DFT results

crystal & space group & functional & remark & result \\
\hline
monoclinic CuBeGaSe₃ (copper beryllium gallium selenide) & Cc & r2SCAN+rVV10 & - & unit-cell volume (Z = 4) 479.5 Å³ \\
tetragonal Mn₂Ag₃ intermetallic & P4/m & r2SCAN & - & unit-cell volume (Z = 2) 167.5 Å³ \\
hexagonal close-packed Lu & - & PBEsol & - & unit-cell volume (2 atoms) 54.91 Å³; volume per atom 27.46 Å³ \\
Ti3MoRu2 & Cmmm & r2SCAN+SOC & - & unit-cell volume 177.6 Å³; number of formula units Z 2 \\
orthorhombic CdHgZn₂Se₂Te₂ & Pmm2 & PET-OMat-S+D3(BJ) (machine-learned potential) & - & unit-cell volume 228.3 Å³; number of atoms in the cell 8 \\
rhombohedral Co₂BO₃F & R3̄c & B3LYP & not the ground state & unit-cell volume (hexagonal axes, Z = 6) 694.9 Å³; volume per atom 16.55 Å³ \\
orthorhombic LaPdAl intermetallic & Pnma & PET-OMat-S (machine-learned potential) & - & unit-cell volume (Z = 4) 266.5 Å³; volume per atom 22.21 Å³ \\
Rb2Pt4Se3S3 & P1 & PBEsol & - & unit-cell volume 301.7 Å³; number of formula units Z 1 \\
trigonal InAlPSb & P3m1 & PET-MAD-S 1.6 (machine-learned potential) & - & unit-cell volume 109.9 Å³; number of formula units Z 1 \\
orthorhombic HgCdSBr & Cmmm & AM05 & - & unit-cell volume 883.5 Å³; number of formula units Z 8; volume per atom 27.61 Å³ \\
CaTbScO4 & P212121 & r2SCAN & - & unit-cell volume (Z = 4) 376.9 Å³ \\
monoclinic K₂Al₂H₂O₃ & C2/m & r2SCAN & - & unit-cell volume 551.9 Å³; number of atoms in the cell 36 \\
AcPaO4 & Fd-3m & r2SCAN & - & unit-cell volume 1428 Å³; number of atoms in the cell 96 \\
L10 FePd & P4/mmm & PBEsol & - & unit-cell volume (Z = 1) 26.35 Å³ \\
FeMoCl6 & Cc & r2SCAN+rVV10 & - & unit-cell volume (Z = 4) 742.4 Å³; volume per atom 23.20 Å³ \\
ZrTiIn2 & P4/mmm & r2SCAN & - & unit-cell volume 82.68 Å³; number of atoms in the cell 4 \\